{"formula": "CaNi2SiAs", "sg": "I4mm, No. 107", "xc": "r²SCAN", "worst-axis resistivity scaling figure of merit ρ0 × λ [×10⁻¹⁶ Ω m²]": 12.4}
{"formula": "LaIr2Ga5", "sg": "Immm, No. 71", "xc": "r²SCAN", "worst-axis resistivity scaling figure of merit ρ0 × λ [×10⁻¹⁶ Ω m²]": 19.9}
{"formula": "BaTiIr", "sg": "P4/nmm", "xc": "r²SCAN", "worst-axis resistivity scaling figure of merit ρ0 × λ [×10⁻¹⁶ Ω m²]": 109}
{"formula": "BiRe2O6", "sg": "C2/c, No. 15", "xc": "r²SCAN", "worst-axis resistivity scaling figure of merit ρ0 × λ [×10⁻¹⁶ Ω m²]": 259}
{"formula": "Y8Te4SeS3", "sg": "R-3m, No. 166", "xc": "r2SCAN+rVV10", "worst-axis resistivity scaling figure of merit ρ0 × λ [×10⁻¹⁶ Ω m²]": 108}
{"formula": "NbFeNiRu", "sg": "Pmmm, No. 47", "xc": "r²SCAN", "worst-axis resistivity scaling figure of merit ρ0 × λ [×10⁻¹⁶ Ω m²]": 12.6, "current spin polarization [%]": -40}
{"formula": "V2Co3Ga", "sg": "Cmmm, No. 65", "xc": "r²SCAN", "worst-axis resistivity scaling figure of merit ρ0 × λ [×10⁻¹⁶ Ω m²]": 135}
{"formula": "La6Ag2C", "sg": "P2_1/c, No. 14", "xc": "r²SCAN", "worst-axis resistivity scaling figure of merit ρ0 × λ [×10⁻¹⁶ Ω m²]": 39.5}
{"formula": "TiNi15Zn4", "sg": "P4/mmm", "xc": "r²SCAN", "worst-axis resistivity scaling figure of merit ρ0 × λ [×10⁻¹⁶ Ω m²]": 32.1, "current spin polarization [%]": 19}
{"formula": "ZrRhIr2", "sg": "P4/mmm, No. 123", "xc": "r²SCAN", "worst-axis resistivity scaling figure of merit ρ0 × λ [×10⁻¹⁶ Ω m²]": 9.24}
{"formula": "Ti2CoNi9", "sg": "P4/mmm", "xc": "r²SCAN", "worst-axis resistivity scaling figure of merit ρ0 × λ [×10⁻¹⁶ Ω m²]": 33.6, "current spin polarization [%]": 3}
{"formula": "Ti3NiZn2", "sg": "P4/mmm, No. 123", "xc": "r²SCAN", "worst-axis resistivity scaling figure of merit ρ0 × λ [×10⁻¹⁶ Ω m²]": 66.4, "current spin polarization [%]": -52}